Simulation summary

Compound & Symmetry & System & expt. & Functional & Remark & Result \\
\hline
ordered GaP0.75As0.25 & P3m1, No. 156 & +1% biaxial strain in the (11-20) plane & - & DFT (r2SCAN) & - & lowest optical phonon at the zone centre (negative if imaginary) 59.60 cm⁻¹; mean electronic relative permittivity 9.692; long-wavelength refractive index (mean over directions) 3.113 \\
C9H14Cl2OTi & P2_1, No. 4 & - & - & r²SCAN+rVV10 & - & energy above hull 184 meV/atom; cohesive energy 4.51 eV/atom; density 1.61 g/cm³ \\
K2LaBiTe4 & P2/m, No. 10 & - & - & WC & - & volume 36.9 Å³ per atom \\
SrScAsH2 & Cmcm, No. 63 & - & - & DFT (r2SCAN) & - & mean phonon frequency (Sr) 120 cm-1; mean phonon frequency (Sc) 212 cm-1; mean phonon frequency (As) 151 cm-1; mean phonon frequency (H) 900 cm-1 \\
Tm2V2O7 & Fd-3m, No. 227 & - & - & hybrid DFT (HSE06) & 4f levels left out & calculated least direct gap 2.46 eV \\
TlCuZrTe3 & P2_1/m, No. 11 & - & - & r²SCAN+rVV10 & - & energy above hull 9 meV/atom; cohesive energy 4.00 eV/atom; density 7.09 g/cm³; formation energy with spin-orbit coupling -0.640 eV/atom \\
Ce2Cl5F2 & Cmmm, No. 65 & - & - & r²SCAN+U & - & energy above hull 46 meV/atom; density 3.05 g/cm³ \\
SnTe(100) with a NaErS2(10-14) overlayer, coincidence cell 2 & - & - & - & r²SCAN+rVV10 & - & work of separation 0.413 J/m²; shortest distance across 2.73 Å; interface dipole -0.242 eV \\
In2Ga2AsP3 & R3m, No. 160 & at 0.5 GPa & - & SOGGA & - & lowest optical phonon at the zone centre (negative if imaginary) 37.68 cm⁻¹ \\
Zr4C2BiSb & P-6m2 & - & - & DFT (r2SCAN) & - & states at the Fermi level 0.47 per eV per atom \\
ZrTaN & P4/nmm, No. 129 & - & - & DFT (PBEsol) & - & logarithmic mean energy of the phonons that couple 21.6 meV; London penetration depth without defects 45 nm; coherence length without defects 538 nm; spread of the superconducting gap over the Fermi surface 181 %; product of λ and the phonons' mean square energy 505 meV² \\
Ni2SiO4 & Fd-3m, No. 227 & - & - & r²SCAN+DMFT at 600 K & - & magnetic ions' share of the states at the poorer edge of the gap by DMFT, taken as 0 if there is no gap or a wide band sets it 55 % \\
Al2(B3O7)(OH) & Pnma, No. 62 & - & - & DFT (r2SCAN) & - & electron density of states mass 0.62 m_e; effective density of conduction states at 300 K 1.2e+19 per cm³; distance to the next conduction band 0.95 eV; hole mass 16 m_e; hole density of states mass 17 m_e; effective density of valence states at 300 K 1.8e+21 per cm³ \\
Ga3Al3P2Sb4 & P3m1 & - & - & DFT (r2SCAN) & - & volume 26.1 Å³ per atom \\
Ti10CuSb5 & I422, No. 97 & - & - & DFT (r2SCAN) & - & electrons per atom (filled shells, Sb 5p) 3.8; band centre from the Fermi level (filled shells, Sb 5p) -3.94 eV \\
C8H6S2 & P21/c & - & - & r²SCAN+rVV10 & - & electron mass (along b) 1.2 m_e; electron mass (at 2° from c) 7.8 m_e; electron mass (at 2° from the normal to the bc plane) 27 m_e \\
CdCoF5 & Immm, No. 71 & spins alternating (110) planes & - & hybrid DFT (HSE06) & - & density 4.394 g/cm³; mean distance to the nearest neighbour 1.930 Å \\
La4Nb6O19 & I222, No. 23 & - & - & DFT (r2SCAN) & - & volume 13.1 Å³ per atom \\
NaAl5Ti2O12(100) surface & Pbam, No. 55 & terminated by O over Ti, Al and 2 O & - & DFT (r2SCAN) & - & outer atoms move out from slab middle (O) 0.21 Å \\
Fm-3m Ag(100) on Pm-3m RbMnF3(100) & - & - & - & r²SCAN+rVV10 with HSE06 band edges & this method failed a lab check: a barrier's change between two metals on one substrate & electron barrier 3.01 eV; hole barrier 2.47 eV \\
CuMg2(PO4)2 & P-1, No. 2 & - & - & r²SCAN+U & - & mean Bader basin volume (Cu) 11.3 Å³; mean Bader basin volume (Mg) 5.0 Å³; mean Bader basin volume (P) 2.7 Å³; mean Bader basin volume (O) 14.6 Å³ \\
Ca2TiRuO6 & P2_1/c, No. 14 & - & - & DFT (r2SCAN) & - & field gradient Vzz (Ca) -1.97 ×10²¹ V/m²; field gradient's asymmetry (Ca) 0.47; quadrupole coupling size (Ca) 1.95 MHz; highest NQR line (Ca) 0.407 MHz; field gradient Vzz (Ti) -0.69 ×10²¹ V/m²; field gradient's asymmetry (Ti) 0.68 \\
Ta3SeI4Br3 & P3m1, No. 156 & - & - & r²SCAN+rVV10 & - & electron mass (in the ab plane) 4.9 m_e; electron mass (along c) 1.1 m_e \\
perovskite KZnF3 & Pm-3m & - & static permittivity 8.85 & RPBE & - & static permittivity 11.9 \\